Simulation summary

r2SCAN+rVV10 predicts that K2ZrTe3 [Cmc2_1] has an E_nonpolar − E_polar of 3.8 meV atom⁻¹ and an energy barrier for polarization reversal of 3.8 meV atom⁻¹.

r2SCAN+D4 predicts that TiO(OH)2 (titanyl hydroxide) [Amm2] has an E_nonpolar − E_polar of 45.6 meV atom⁻¹ and an energy barrier for polarization reversal of 45.6 meV atom⁻¹.

r2SCAN+rVV10, an upper bound predicts that CaBrCl (calcium bromide chloride) [Pbca] has an E_nonpolar − E_polar of 0.0 meV atom⁻¹ and an energy barrier for polarization reversal of 0.0 meV atom⁻¹.

r2SCAN, an upper bound gives MnSn2F6 [Ccc2] an E_nonpolar − E_polar of 27.8 meV atom⁻¹ and an energy barrier for polarization reversal of 27.8 meV atom⁻¹.

r2SCAN, an upper bound gives CsGeF3 [R3m] an E_nonpolar − E_polar of 180.3 meV atom⁻¹ and an energy barrier for polarization reversal of 180.3 meV atom⁻¹.

PBEsol predicts that KNaSn2O3 [Cm] has an E_nonpolar − E_polar of 41.4 meV atom⁻¹ and an energy barrier for polarization reversal of 41.4 meV atom⁻¹.

r2SCAN+rVV10, an upper bound predicts that KCuF4 [Cmc2_1] has an E_nonpolar − E_polar of 2.2 meV atom⁻¹ and an energy barrier for polarization reversal of 2.2 meV atom⁻¹.

r2SCAN+rVV10 predicts that PbBi2Se4 [R-3m] has an E_nonpolar − E_polar of 0.0 meV atom⁻¹ and an energy barrier for polarization reversal of 0.0 meV atom⁻¹.

r2SCAN+rVV10 predicts that MoO3·H2O [P2_1] has an E_nonpolar − E_polar of 21.5 meV atom⁻¹ and an energy barrier for polarization reversal of 21.5 meV atom⁻¹.